DFT results

TiZnHo2O6 [Pmc2_1, no. 26]
functional: r²SCAN, of the electrons alone, at long wavelengths
refractive index n: 2.059
optical birefringence: 0.077

ScLiTe2 [I4_1/amd, no. 141]
functional: r²SCAN, of the electrons alone, at long wavelengths
refractive index n: 3.166
optical birefringence: 0.091